[r2SCAN meta-GGA] CdGa4As4S in R3m, at 600 K: median speed (heat carriers along the best direction) = 1.8 km/s, median lifetime (heat carriers along the best direction) = 12 ps